MnAu3 (space group P63/mmc, no. 194) by DFT-r2SCAN → average net Bader charge per Mn atom 1.10 e, average net Bader charge per Au atom -0.37 e